DFT results

tetragonal Sr2IrN in P4/mmm, #123
functional: r²SCAN+rVV10
shear modulus: 31.6 GPa
Young's modulus: 82.1 GPa
Poisson ratio: 0.30
density: 5.88 g/cm³
hydrostatic bulk modulus: 58.5 GPa
universal anisotropy index: 6.6

monoclinic Y3BiO3 in C2/m, #12, point defect H_i, in the growth that favours it most
functional: r²SCAN with HSE06 band edges
remark: further charges may be stable
formation energy with Fermi level in mid gap: -0.26 eV

Li4Ca(BO3)2 in Pnnm, Ca on Li's site, site 4g at 0.17 0.45 0
functional: hybrid DFT (HSE06)
transition level above valence band (+1/0): 5.76 eV
transition level below conduction band (+1/0): 0.93 eV
transition level above valence band (0/-1): 5.78 eV
transition level below conduction band (0/-1): 0.90 eV

monoclinic SrAg3Ge2 in C2/m, #12
functional: DFT (r2SCAN)
interband ε2 (3 eV): 9.8
interband ε2 (5 eV): 6.8